First-principles data

Calculations on Ba3Y2F12 [P4/mbm] with r2SCAN yield a volume of the conventional unit cell (Z = 2) of 533.1 Å³ and a volume per atom of 15.68 Å³. Calculations on trigonal Cd2 S1 Se1 [P3m1, No. 156] with r2SCAN yield a volume of the conventional unit cell of 217.3 Å³ and a number of formula units Z of 2. Calculations on cubic MgZrF6 with HSE06 yield a volume of the conventional unit cell (32 atoms) of 509.4 Å³. With rVV10, we obtain for 1T-PtS2 a volume of the conventional unit cell (Z = 1) of 57.30 Å³. With SevenNet-l3i5+D3(BJ) (machine-learned potential), we obtain for monoclinic Al3 As5 In2 [C2, No. 5] a volume of the conventional unit cell of 500.7 Å³ and a number of formula units Z of 2. With r2SCAN, we obtain for La2S3 [C2/m] a volume of the conventional unit cell (Z = 4) of 632.7 Å³. Calculations on Ca2AsBr [R-3m] with r²SCAN+rVV10 yield a volume of the conventional unit cell (hexagonal axes) of 334.0 Å³ and a number of formula units Z of 3. With HSE06, we obtain for tetragonal Cu3 Sb1 [I4/mmm, No. 139] a volume of the conventional unit cell of 119.3 Å³, a number of formula units Z of 2 and a volume per atom of 14.92 Å³. With r²SCAN+rVV10, we obtain for tetragonal Cd2 Mg1 Te4 Zn1 [I-4, No. 82] a volume of the conventional unit cell of 520.6 Å³, a number of formula units Z of 2 and a volume per atom of 32.54 Å³. Calculations on L12 YAl3 with LDA yield a volume of the conventional unit cell of 73.35 Å³ and a number of atoms in the cell of 4. Calculations on monoclinic Co2 Ir1 Ni3 W2 [Pm, No. 6] with PBEsol yield a volume of the conventional unit cell (8 atoms) of 95.57 Å³ and a volume per atom of 11.95 Å³. With r2SCAN, we obtain for monoclinic C12 Cu1 N12 Na11 O12 [C2, No. 5] a volume of the conventional unit cell of 1018 Å³ and a number of formula units Z of 2. Calculations on MgZn2InGaO6 [Pm] with PBEsol yield a volume of the conventional unit cell of 261.7 Å³, a number of atoms in the cell of 22 and a volume per atom of 11.89 Å³. Calculations on orthorhombic F4 Pb1 Zn1 [Cmc21, No. 36] with r²SCAN+rVV10 yield a volume of the conventional unit cell (Z = 4) of 326.4 Å³ and a volume per atom of 13.60 Å³. Calculations on CsO4I [I41/amd] with PBEsol yield a volume of the conventional unit cell of 527.4 Å³ and a number of atoms in the cell of 24. Calculations on orthorhombic O15 Pb5 Ti3 Zr2 [Pmm2, No. 25] with r2SCAN yield a volume of the conventional unit cell of 342.8 Å³, a number of atoms in the cell of 25 and a volume per atom of 13.71 Å³. Calculations on rhombohedral S1 Se1 Sn1 [R3m, No. 160] with LDA yield a volume of the conventional unit cell (hexagonal axes, Z = 12) of 860.2 Å³. With PET-MAD-S 1.6 (machine-learned potential), we obtain for tetragonal Au1 Ga1 Mg2 S4 [I-42m, No. 121] a volume of the conventional unit cell (16 atoms) of 350.7 Å³. With MACE-MPA-0 (machine-learned potential), we obtain for cubic In1 Pd1 Pt1 Sc1 [F-43m, No. 216] a volume of the conventional unit cell (Z = 4) of 286.7 Å³. With rVV10, we obtain for monoclinic C2H3AuClN [P21/m, No. 11] a volume of the conventional unit cell (Z = 2) of 223.1 Å³. With PBE, we obtain for orthorhombic Ca1 Co1 In3 Zn1 [Cmcm, No. 63] a volume of the conventional unit cell (24 atoms) of 520.1 Å³. Calculations on tetragonal Lu5 O1 Se4 [I4/mmm, No. 139] with HSE06 yield a volume of the conventional unit cell of 416.7 Å³, a number of formula units Z of 2 and a volume per atom of 20.83 Å³. Calculations on orthorhombic Ge1 Hf1 O4 [Pnc2, No. 30] with SevenNet-0 (machine-learned potential) yield a volume of the conventional unit cell (12 atoms) of 131.2 Å³ and a volume per atom of 10.93 Å³. With PBEsol, we obtain for tetragonal Fe3 Sc1 Ta1 Ti1 [I4/mmm, No. 139] a volume of the conventional unit cell of 324.8 Å³, a number of atoms in the cell of 24 and a volume per atom of 13.53 Å³.